Calculated properties

Formula	Symmetry	System	Method	Remark	Result
AgAlTeS	I212121	-	DFT (r2SCAN)	-	powder d 9.83 pm/V; largest d with pump and harmonic polarised alike 13.4 pm/V; Miller ratio 0.058 pm/V
CaFe2O4-type BaDy2O4	-	at a temperature of 300 K	DFT (r2SCAN)	-	frequency below which heat is carried (50%) 56 cm-1; frequency below which heat is carried (90%) 132 cm-1
orthorhombic yttrium nickel telluride (Y2NiTe)	Cmcm, no. 63	-	DFT (r2SCAN)	-	interband ε2 (0.5 eV) 37; interband ε2 (0.75 eV) 18; interband ε2 (1 eV) 12; interband ε2 (1.25 eV) 12; interband ε2 (1.5 eV) 14; interband ε2 (2 eV) 11
Rb2Cd2PdCl8	C2/m	-	r²SCAN+rVV10	-	energy of formation -1.5 eV per atom
hexagonal titanium chromium silicide (Ti3Cr2Si3)	P6_3/mcm, no. 193	-	DFT (r2SCAN)	-	mean interband ε2 from 800 to 2500 nm 33
orthorhombic rubidium sodium sulfide (Rb3NaS2)	Ibam, no. 72	-	r²SCAN+rVV10	-	distance to the next valence band 0.00 eV
rhombohedral In2Al5P3As4	R3m, no. 160	-3% [0001] uniaxial strain	DFT (PBEsol)	-	static permittivity 12
Hf8RhCu3	P4/mmm	-	DFT (r2SCAN)	-	states at the Fermi level 0.46 per eV per atom
Mn2FeGa	Imm2	-	DFT (r2SCAN)	-	energy of formation -0.1 eV per atom
Y3GaN	Cmcm	-	DFT (r2SCAN)	-	log moment slope with log volume -0.53; hydrostatic bulk modulus 85.9 GPa
rhombohedral Ir-Pt-Cu compound IrPtCu2	R-3m, no. 166	-	DFT (r2SCAN)	-	states at the Fermi level 0.89 per eV per atom
tetragonal Ti-V-Pt compound TiVPt2	P4/mmm, no. 123	-	DFT (r2SCAN)	-	mean spins with what they induce (V) 2.14 μB
orthorhombic PdGeS	Pca2_1, no. 29	-	hybrid DFT (HSE06)	-	theoretical smallest direct gap 0.991 eV; median energy of the optical transitions 3.040 eV
NaZnAsO4	I-4	-	DFT (PBEsol)	without LO-TO splitting	top optical phonon 805 cm⁻¹
Ca5Ag4Ga	P4/mmm	-	DFT (r2SCAN)	-	elastic constant (C11) 61.8 GPa; elastic constant (C12) 30.8 GPa; elastic constant (C13) 31.0 GPa; elastic constant (C33) 58.0 GPa; elastic constant (C44) 23.2 GPa; elastic constant (C66) 25.2 GPa
Cu6VWSe8	F-43m	-	DFT (r2SCAN)	-	field gradient Vzz (Cu) 5.45 ×10²¹ V/m²; field gradient's asymmetry (Cu) 0.22; quadrupole coupling size (Cu) 29.0 MHz; highest NQR line (Cu) 14.6 MHz; field gradient Vzz (V) -6.46 ×10²¹ V/m²; field gradient's asymmetry (V) 0.00